First-principles data

Calculations on Ca3Ga2Sn2SiO12 (I41/acd) with r²SCAN yield a VB1–VB2 splitting of 0.00 eV. Calculations on C2H2Cu3I2N3 (P2/c) with r²SCAN+rVV10 yield a VB1–VB2 splitting of 0.00 eV. With r²SCAN, we obtain for Tm2SmNa3O6 (C2/m, monoclinic) a VB1–VB2 splitting of 0.00 eV. With r²SCAN+rVV10, we obtain for Sr2AgN (R-3m) a VB1–VB2 splitting of 0.47 eV. Calculations on C14H18N4O2 (P-1, triclinic) with r²SCAN+rVV10 yield a VB1–VB2 splitting of 0.02 eV. Calculations on CsTlCeCl6 (P-31c) with r²SCAN+rVV10 yield a VB1–VB2 splitting of 0.00 eV. With r²SCAN+rVV10, we obtain for TmDyNa2Se4 (P2/m, monoclinic) a VB1–VB2 splitting of 0.00 eV. With r²SCAN+rVV10, we obtain for PdCs2I2Cl4 (I4/mmm, tetragonal) a VB1–VB2 splitting of 0.00 eV. With r²SCAN, we obtain for Nb2CaSr3O9 (P2_1/c, monoclinic) a VB1–VB2 splitting of 0.00 eV. Calculations on TaAg3Se2S2 (Cmm2, orthorhombic) with r²SCAN+rVV10 yield a VB1–VB2 splitting of 0.00 eV. With r²SCAN, we obtain for Zn2Se3O8 (C2/c, monoclinic) a VB1–VB2 splitting of 0.00 eV. With r²SCAN, we obtain for HfZnLi2O4 (I-4m2, tetragonal) a VB1–VB2 splitting of 0.84 eV.